| crystal | symmetry | case | functional | remark | result |
|---|---|---|---|---|---|
| tetragonal BaZnIn3 | No. 107 | - | r2SCAN meta-GGA | - | heat of formation -0.48 eV atom⁻¹ |
| rhombohedral Na2ReBr6 | No. 148 | - | r2SCAN+rVV10 | - | bulk elastic modulus 15 GPa |
| orthorhombic TaNbRhPt | No. 47 | - | r2SCAN meta-GGA | - | avg. Bader vol. (Ta) 13.7 Å^3; avg. Bader vol. (Nb) 13.2 Å^3; avg. Bader vol. (Rh) 16.9 Å^3; avg. Bader vol. (Pt) 19.6 Å^3 |
| NiSO4·H2O | C2/c | - | revTPSS | - | m_spin(Ni) 1.64 μB |
| Ni3InC | Pm-3m | - | HSE06 hybrid DFT | - | heat of formation -0.09 eV atom⁻¹ |
| orthorhombic VNi5 | No. 65 | - | HSE06 hybrid DFT | - | density of states within about 0.2 eV of the Fermi energy 0.565 states/eV per atom |
| monoclinic Zr2SbSe6 | No. 12 | - | r2SCAN+rVV10 | - | atomic volume 26.6 Å³/atom |
| orthorhombic EuTmCuS3 | No. 63 | - | r2SCAN meta-GGA | elastically unstable | elastic tensor component C44 -4.8 GPa; elastic tensor component C55 41.4 GPa; elastic tensor component C66 52.8 GPa |
| amorphous 50ZrO2·33.7HfO2·16.3Ta2O5 | - | - | r2SCAN+rVV10 | a learned potential made the glass | mass density (ρ) 7.366 g/cm3; Young's modulus of elasticity 129.522 GPa; mean number of nearest neighbours around a cation 6.346; average bond distance 2.090 Å; per-atom formation energy -3.476 eV atom⁻¹ |
| rhombohedral Rb3NaCe3S8 | No. 166 | - | r2SCAN+rVV10 | - | avg. Bader vol. (Rb) 29.0 Å^3; avg. Bader vol. (Na) 9.2 Å^3; avg. Bader vol. (Ce) 18.7 Å^3; avg. Bader vol. (S) 34.8 Å^3 |
| rhombohedral BaAlF6 | No. 166 | - | r2SCAN meta-GGA | - | 5d-projected local density of states at the Fermi level per eV per barium atom 0.012; 3p-projected local density of states at the Fermi level per eV per aluminum atom 0.004; 2p-projected local density of states at the Fermi level per eV per fluorine atom 0.60 |
| Cu2PdGe | I-4m2 | - | r2SCAN meta-GGA | - | EFG V_zz (Pd) 1.23 ×10²¹ V/m²; η of the EFG at Pd 0.01; magnitude of e²qQ/h at the Pd site 19.6 MHz; highest NQR transition frequency for Pd 5.88 MHz; EFG V_zz (Ge) -1.34 ×10²¹ V/m²; η of the EFG at Ge 0.01 |
| orthorhombic BaIn2Se4 | No. 70 | selenium self-interstitial (Se_{i}), at the chemical potential limit most favorable to the defect | r2SCAN+rVV10 with HSE06 band edges | - | E_form at the VBM (q = +2) -0.20 eV; E_form at the VBM (q = +1) 0.13 eV; E_form at the VBM (q = 0) 0.63 eV; E_form at the VBM (q = -1) 2.63 eV; E_form at the VBM (q = -2) 4.10 eV |
| AuCu3-type UIn3 | - | - | r2SCAN meta-GGA | - | elastic tensor component C11 119 GPa; elastic tensor component C12 44.6 GPa; elastic tensor component C44 48.9 GPa |
| rhombohedral Ag3AsSe3 | No. 161 | - | r2SCAN meta-GGA | - | ab-plane effective electron mass 0.44 m0; electron effective mass along the c axis 0.45 m0 |
| orthorhombic Y2NiCu3 | No. 25 | - | r2SCAN meta-GGA | - | nearest-neighbour bond length d(Ni–Cu) 2.38 Å; minimum Cu–Cu interatomic distance 2.39 Å; nearest-neighbour bond length d(Y–Ni) 2.92 Å; nearest-neighbour bond length d(Y–Cu) 2.94 Å |
| cubic Mn4C | No. 221 | - | r2SCAN meta-GGA | - | modulus of rigidity 94 GPa; Young's modulus of elasticity 216 GPa |
| monoclinic FeNbS5 | No. 11 | evaluated at temperature T = 300 K | r2SCAN+rVV10 | metallic, and in good metals electrons carry most of the heat; the lattice part leaves out scattering by electrons, so may be too high | intragrain lattice thermal conductivity along a for a grain size of 100 nm 1.2 W/mK; κ_L along b in a single 100 nm grain 8.1 W/mK; κ_L along c in a single 100 nm grain 1.3 W/mK |
| trigonal SrMg2F6 | No. 162 | - | HSE06 hybrid DFT | - | calculated minimum vertical gap between the valence and conduction bands 9.48 eV; calculated fundamental gap including spin–orbit effects 9.38 eV |
| tetragonal Pb2ZrTiO6(100) [perovskite (110)]/orthorhombic InBr(110) junction | - | - | r2SCAN+rVV10 | - | minimum interfacial distance 2.18 Å |
| monoclinic Ba3In2P4 | No. 15 | - | r2SCAN+rVV10 | - | EFG V_zz (In) 1.98 ×10²¹ V/m²; η of the EFG at In 0.67; magnitude of e²qQ/h at the In site 36.9 MHz; highest NQR transition frequency for In 5.92 MHz |
| orthorhombic Co2AlB2 | No. 65 | - | r2SCAN meta-GGA | - | EFG V_zz (Co) 4.90 ×10²¹ V/m²; η of the EFG at Co 0.07; magnitude of e²qQ/h at the Co site 49.8 MHz; highest NQR transition frequency for Co 10.7 MHz; EFG V_zz (Al) -0.72 ×10²¹ V/m²; η of the EFG at Al 0.93 |
| Cd2Zn3Te5 | I-4m2 | +3.6% shear strain between [100] and [001] | HSE06 hybrid DFT | - | lowest optical-branch frequency at the BZ center (negative for an imaginary mode) 33.86 1/cm |
| orthorhombic CuScSnSeS2 | No. 63 | - | r2SCAN meta-GGA | - | density of states effective mass for electrons 1.4 m0; effective conduction band density of states (300 K) 4.1e+19 cm⁻³; energy separation between the two lowest conduction bands 0.35 eV; effective mass of holes 1.0 m0; hole DOS mass m_dh 1.8 m0; effective DOS N_v (T = 300 K) 6e+19 cm⁻³ |